Bi2Se3(0001)/Ba3As14(011) interface; r²SCAN+rVV10; work of separation (WoS): 0.18 J m⁻²; minimum atom–atom distance between film and substrate: 3.02 Å
O11V2W2 (space group P-1); r2SCAN meta-GGA; shear modulus G: 53 GPa; modulus of elasticity: 130 GPa
wurtzite gallium nitride, complex of arsenic replacing nitrogen and boron replacing gallium; HSE06 hybrid DFT (remark: shallow levels aren't counted); most negative thermodynamically stable charge state: 0 e
BaPtP (space group P-6m2); r2SCAN meta-GGA; mean atomic volume: 24.2 A^3/atom
AgInLaSc (space group F-43m); r2SCAN meta-GGA; R(450 nm): 50 %; R(550 nm): 41 %; R(633 nm): 43 %; R(650 nm): 46 %
C17H22B10 (space group P-1), at a pressure of 2 GPa; r²SCAN+D3(BJ) (remark: doubtful); conduction-band effective mass: 3.46 m₀
CsIrS2 (space group R-3m); TPSS; ΔEf: -0.29 eV per atom
Ba2LaO6Ta (space group P2_1/c); r2SCAN meta-GGA; mean atomic volume: 16.2 A^3/atom
Na2ZrGe2O7 (space group P-1); r2SCAN meta-GGA; density-of-states mass of conduction electrons: 0.49 m₀; conduction band effective density of states Nc at room temperature: 8.6e+18 cm⁻³; energy offset of the second conduction band from the first: 0.99 eV; hole effective mass mh*: 5.3 m₀; mdh*: 7.3 m₀; valence-band effective DOS at room temperature: 4.9e+20 cm⁻³
AlCaNbO6Sr (space group R3); r2SCAN meta-GGA; mean atomic volume: 11.5 A^3/atom
C3H8Cl5N2NaO2Os (space group P-1); r²SCAN+rVV10; magnitude of ms(Os) with SOC: 0.89 μ_B
In3Tm2 (space group P4/m); r2SCAN meta-GGA; orientationally averaged coefficient of linear thermal expansion αL at room temperature from fully quasiharmonic r²SCAN calculations: 19.0 ×10⁻⁶ K⁻¹; degree of cancellation of the positive thermal expansivity contribution by negative-γ phonon modes at room temperature (r2SCAN meta-GGA): 0.00 %
Li2S·5H2O (space group Cmcm); r²SCAN+rVV10; E_above_hull: 0.0 meV atom⁻¹; cohesive energy (E_coh): 3.60 eV per atom; mass density: 1.57 g cm⁻³
GaN2SnTi4 (space group P-6m2); r2SCAN meta-GGA; R(450 nm): 50 %; R(550 nm): 54 %; R(633 nm): 54 %; R(650 nm): 53 %
CsO2Sm (space group P6_3/mmc), temperature: 600 K; r2SCAN meta-GGA; lattice contribution to the thermal conductivity: 2.9 W/m·K; κL (isotopically pure): 2.9 W/m·K; phonon thermal conductivity κph in grains of size 100 nm: 2.4 W/m·K; lattice thermal diffusivity: 1.4 mm²/s; CV: 2.06 MJ/(m³ K); heat-capacity-weighted anharmonic linewidth-to-frequency ratio in percent: 5.9
ZnPt2RhO6 (space group Cmmm); r2SCAN meta-GGA; shear modulus G: 71.9 GPa; modulus of elasticity: 194 GPa; transverse contraction ratio: 0.35; mass density: 9.79 g cm⁻³; B: 218 GPa; elastic anisotropy (universal index): 1.8